Simulation summary

| Crystal | Space group | System | Theory | Result |
|---|---|---|---|---|
| MoIr2Ge3 | Pmc21 | - | r2SCAN | electrons per atom (filled shells, Mo 4d) 5.5; band centre from the Fermi level (filled shells, Mo 4d) -2.27 eV; electrons per atom (filled shells, Ir 5d) 8.1; band centre from the Fermi level (filled shells, Ir 5d) -2.93 eV; electrons per atom (filled shells, Ge 4s) 1.4; band centre from the Fermi level (filled shells, Ge 4s) -9.13 eV |
| Al<sub>6</sub>Ga<sub>8</sub>Zn | P-3 | - | r2SCAN | reflectance (450 nm) 81 %; reflectance (550 nm) 82 %; reflectance (633 nm) 83 %; reflectance (650 nm) 83 % |
| Al<sub>4</sub>Cu<sub>2</sub>LaSi | P4/nmm | - | r2SCAN | reflectance (450 nm) 53 %; reflectance (550 nm) 52 %; reflectance (633 nm) 51 %; reflectance (650 nm) 51 % |
| VCoCs<sub>2</sub>S<sub>4</sub> | Fddd | - | r2SCAN+rVV10 shifted to the HSE06 gap | theoretical onset above band gap 0.01 eV; onset of direct absorption at 10 per μm 1.89 eV; efficiency of an ideal solar cell 0.5 μm thick by direct absorption 28.7 % |
| Ag7Mg | Fmmm | - | HSE06 | bulk modulus 82 GPa |
| Co<sub>2</sub>Lu<sub>4</sub>Mg<sub>3</sub> | P2/m | - | r2SCAN | energy of formation -0.10 eV per atom |
| Al<sub>2</sub>Ru | I4/mmm | (110) face, outermost layer Al2Ru, subsurface Al2Ru | r2SCAN | tensile surface stress averaged over directions 2.6 N/m |
| CrNbN | P4/nmm | +4.5% shear strain between [100] and [001] | SOGGA | density of states within about 0.2 eV of the Fermi level 0.377 states/eV per atom; energy relative to the unstrained cell 9.077 meV/atom; shear stress 5.932 GPa |
| Pd<sub>3</sub>PtSr<sub>2</sub> | R-3m | +1.6% biaxial strain in the (10-10) plane, other dimensions held | PBEsol | lowest optical phonon at the zone centre (negative if imaginary) 80.47 cm⁻¹ |
| MgCaSrSbP | Cmc2<sub>1</sub> | - | r2SCAN+rVV10 | energy above hull 61 meV/atom; cohesive energy 3.60 eV/atom; density 3.55 g/cm³; formation energy with spin-orbit coupling -1.138 eV/atom |
| ZnYGe | P6<sub>3</sub>/mmc | (10-13) face | r2SCAN | surface energy 1.31 J/m² |
| RuCoSi<sub>2</sub> | P4/mmm | - | r2SCAN, with independent particles | film's extinction coefficient k at 193 nm 1.85; film's refractive index n at 193 nm 2.96 |